As4 Te3 (R-3m, rhombohedral), +1.5% uniaxial strain along [0001]; BEEF-vdW; calculated band gap 0.00 eV
Ba2 Mn1 O4 (I4/mmm, tetragonal); r²SCAN+U; magnetic moment 0.00 μB/atom
Ag1 Al3 As2 Te2 (Fmm2, orthorhombic), bands: hse06, direction: fastest, kelvin: 300, field: 100, length: 50; ensemble Monte Carlo (on r²SCAN's valleys corrected by HSE06) (remark: with couplings borrowed from higher states); maximum drift velocity of electrons 1.14 10⁷ cm/s; field at which electrons reach 90% of their maximum velocity 20 kV/cm; fall of the electrons' velocity between the field of its maximum and twice that field 14 %; drift velocity of electrons at 100 kV/cm 0.85 10⁷ cm/s; mean energy of electrons at 100 kV/cm 0.324 eV; mean velocity of electrons over their first 50 nm at 100 kV/cm 1.46 10⁷ cm/s
ordered GaSb0.5P0.5 (I-42d, tetragonal), holes; HSE06 + spin-orbit coupling; Seebeck coefficient at 900 K (doping 1e+18 per cm³) 615 μV/K; Seebeck coefficient at 900 K (doping 1e+19 per cm³) 418 μV/K; Seebeck coefficient at 900 K (doping 1e+20 per cm³) 236 μV/K; Seebeck coefficient at 900 K (doping 1e+21 per cm³) 102 μV/K
Ag4 Pd2 Sr1 (I4/mmm, tetragonal); r²SCAN; resistivity times mean free path along worst axis 24.8 ×10⁻¹⁶ Ω m²
K5YbMo4O16 (C2/c); r²SCAN; electrons per atom (filled shells, Mo 4d) 3.4; band centre from the valence band top (filled shells, Mo 4d) -3.61 eV; electrons per atom (filled shells, O 2p) 4.8; band centre from the valence band top (filled shells, O 2p) -1.92 eV
Au2 In1 Pd8 (C2/m, monoclinic); r²SCAN; mean Bader basin volume (Pd) 15.5 Å³; mean Bader basin volume (Au) 17.3 Å³; mean Bader basin volume (In) 14.2 Å³
Hf3 O8 Si1 (I-42m, tetragonal); r²SCAN; calculated band gap 5.15 eV